Compound & Space group & System & Method & Remark & Result & measured \\
\hline
BaTa2O6 & P-31m & +1.5% biaxial strain in the (11-20) plane & r²SCAN & - & wavenumber of the lowest-lying optical phonon at the Brillouin zone centre (negative if imaginary) 16.87 1/cm; mean clamped-ion dielectric constant 3.667; n$_{∞}$ (orientational average) 1.915 & - \\
Sr2TbAlSe5 & Cmc21 & Sr on Tb's site, in the growth that favours it most & r2SCAN+rVV10 with HSE06 band edges & further charges may be stable & energy of defect formation with the Fermi level at the gap centre 0.48 eV & - \\
Ba2C12HF & P-6m2 & spin-orbit: if heavy & r²SCAN & - & r2SCAN resistivity of a square wire of width 8 nm at 300 K, including any spin-orbit correction 13.7 μΩ·cm & - \\
UMn$_{4}$Al$_{8}$ & I4/mmm & - & r²SCAN & - & m(U) -2.45 Bohr magnetons; m(Mn) 2.86 Bohr magnetons & - \\
AuPF$_{6}$ & C2/c & - & GGA-PBEsol & - & CBM effective mass 0.96 m_e & - \\
ordered TlIn$_{0.5}$Ga$_{0.5}$Cl$_{3}$ & R-3 & - & HSE & - & calculated smallest direct band-gap energy E$_{g}$,dir 3.37 eV; calculated band-gap energy (incl. SOC) 2.99 eV; calculated lowest direct energy gap with spin–orbit effects 3.36 eV & - \\
ScZr$_{2}$Ru & Imm2 & - & r²SCAN & - & ΔH$_{f}$ -0.34 eV per atom & - \\
FrLiMgS$_{2}$ & I-4m2 & - & r2SCAN+rVV10 & - & V$_{zz}$ at the Fr nucleus -6.39 ×10²¹ V/m²; electric field gradient asymmetry η at the francium nucleus 0.00; V$_{zz}$ at the Li nucleus 0.011 ×10²¹ V/m²; electric field gradient asymmetry η at the lithium nucleus 0.00; magnitude of C$_{Q}$(Li) 0.010 MHz; maximum lithium nuclear quadrupole resonance (NQR) frequency 0.005 MHz & - \\
Nb$_{5}$W$_{4}$Al & P4/mmm & - & r²SCAN & - & minimum niobium–tungsten bond distance d$_{min}$ 2.75 Å; minimum niobium–aluminum bond distance d$_{min}$ 2.79 Å & - \\
K$_{3}$NaO(NO$_{2}$)$_{2}$ & Immm & - & r²SCAN & - & atomic volume 17.9 Å³/atom & - \\
W$_{2}$Ru$_{3}$Al & P4/mmm & lattice fixed to that of Ti$_{2}$Ru$_{3}$Al & mBEEF & - & electronic DOS in a window of about ±0.2 eV centered on the Fermi energy 1.010 states/eV per atom & - \\
WFe$_{4}$Al & F-43m & - & r²SCAN & - & DOS at the Fermi level (SOC included) 0.64 per eV per atom; cohesive energy per atom with spin-orbit coupling (SOC) 4.89 eV per atom & - \\
LiTlNpCl$_{5}$ & C2/c & - & r2SCAN+rVV10 & - & calculated bandgap 1.87 eV & - \\
Sc$_{8}$GeAs$_{3}$Se$_{4}$ & R-3m & - & r²SCAN & - & ⟨V$_{Bader}$⟩(Sc) 11.3 Å3; ⟨V$_{Bader}$⟩(Ge) 30.0 Å3; ⟨V$_{Bader}$⟩(As) 29.9 Å3; ⟨V$_{Bader}$⟩(Se) 29.8 Å3 & - \\
Sn3O4 & P21/c & at 600 K & r2SCAN+rVV10 & - & lattice thermal conductivity 4.1 W m⁻¹ K⁻¹; lattice thermal conductivity κ$_{l}$ in the absence of isotopic disorder 4.2 W m⁻¹ K⁻¹; κ$_{L}$ at 100 nm grain size 2.8 W m⁻¹ K⁻¹; lattice component of thermal diffusivity 1.7 mm²/s; volumetric heat capacity at constant volume 2.41 MJ/(m³ K); anharmonic phonon linewidth as a percentage of phonon frequency (weighted by heat capacity) 2.8 & - \\
ordered Ru$_{2}$ZnSn$_{0.5}$Ge$_{0.5}$ & P4/mmm & - & r²SCAN & - & ΔH$_{f}$ -0.10 eV per atom & - \\
zinc-blende gallium(III) arsenide & - & interstitial Fe atom & r2SCAN with HSE06 band edges & - & transition level ε(0/+) measured from the VBM 1.01 eV; transition level ε(0/+) measured down from the CBM 0.34 eV & - \\
YbI$_{2}$ (ytterbium(II) iodide) & P-3m1 & - & r2SCAN+rVV10 & - & mean Bader charge on ytterbium atoms 1.48 e; mean Bader charge on iodine atoms -0.74 e & - \\
Fe$_{8}$Al$_{3}$ & R-3m & - & r²SCAN & - & atomic volume 12.1 Å³/atom & - \\
Ba$_{2}$Ag$_{6}$AuZn & C2/m & - & r²SCAN & - & ε′(633 nm) -10; dielectric loss factor ε″ at 633 nm wavelength 11 & - \\
ferroelectric orthorhombic zirconium oxide & - & - & GGA-PBEsol & - & density 6.08 g/cc; formation energy with respect to competing phases 18 meV per atom & ZrO2 (phase not stated): density = 5.82 g/cm³ (300 K) \\
CmClF$_{2}$ & Cmcm & - & r²SCAN & - & calculated smallest direct band-gap energy E$_{g}$,dir 4.59 eV & - \\
ordered Ga$_{0.5}$Al$_{0.5}$BN$_{2}$ & R3m & - & DD-r2SCANH & - & calculated min. direct gap 5.646 eV & - \\
C$_{18}$H$_{54}$B$_{2}$P$_{2}$Si$_{4}$ & P-1 & - & r2SCAN+rVV10 & - & electron effective mass m$_{e}$* at 21° to [1−1−1] 0.67 m_e; electron effective mass along a direction 17° from [100] 0.77 m_e; electron effective mass m$_{e}$* at 7° to [01−1] 0.89 m_e & - \\
Cu$_{3}$AsSe$_{4}$ & P-43m & - & r²SCAN & - & total e–ph coupling constant 0.32; share of the total EPC constant due to the three lowest-frequency phonon branches 22 %; superconducting transition temperature 0.00 K; superconducting Tc from anisotropic theory 0.00 K; phonon-enhanced Sommerfeld coefficient 7.8 mJ/(K² mol of formula units); D(E$_{F}$) including both spins 0.31 per eV per atom & - \\
ordered Ba$_{2}$Ge$_{0.5}$Si$_{0.5}$S$_{4}$ & Pmc2$_{1}$ & - & r2SCAN and r2SCAN+rVV10 & signs depend on the cell's orientation & 42 component of the linear electro-optic tensor r -0.74 pm/V; 51 component of the linear electro-optic tensor r 0.49 pm/V; 23 component of the linear electro-optic tensor r -0.33 pm/V; 13 component of the linear electro-optic tensor r -0.25 pm/V; 33 component of the linear electro-optic tensor r 0.13 pm/V & - \\
LaY2In3Te6 & C2/m & electrons & r2SCAN + SOC & The undoped crystal's own electrons and holes change the coefficient by 10 μV/K or more up to 10¹⁸ per cm³ at 300 K, up to 10²⁰ at 600 K and up to 10²⁰ at 900 K, and the second set's often at heavier doping and lower temperature too. Those values, of which some even have their sign reversed, hang on the gap, and on giving electrons and holes the same relaxation time. r2SCAN usually makes a gap too narrow. HSE06 gives these bands a gap of 0.28 eV & thermopower at 900 K for a doping level of 1e+18 cm⁻³ 47 uV/K; thermopower at 900 K for a doping level of 1e+19 cm⁻³ 8 uV/K; thermopower at 900 K for a doping level of 1e+20 cm⁻³ -229 uV/K; thermopower at 900 K for a doping level of 1e+21 cm⁻³ -133 uV/K & - \\
Sc$_{6}$SnGe$_{2}$S$_{3}$ & C2/m & - & r²SCAN & - & CIE L* 73; CIELAB a* -1; b* coordinate in CIELAB colour space 7; C* value in CIELAB color space 7 & - \\
BaMgAg2V2O8 & P-3 & +0.75% uniaxial strain along [1-100] & GGA-PBEsol & - & wavenumber of the lowest-lying optical phonon at the Brillouin zone centre (negative if imaginary) 30.22 1/cm & - \\
Ca$_{2}$BiPdO$_{6}$ & P2$_{1}$/c & - & r²SCAN & - & elastic modulus c$_{46}$ 3.3 GPa & - \\
Ca$_{2}$Au$_{2}$Ga & Immm & - & r²SCAN & - & ΔH$_{f}$ -0.74 eV per atom & - \\
LaPd$_{3}$(100) (Pm-3m) on top of SnSe(010) (Cmcm) & - & - & r2SCAN+rVV10 & - & minimum interfacial distance 2.67 Å; interface dipole potential 1.01 eV & - \\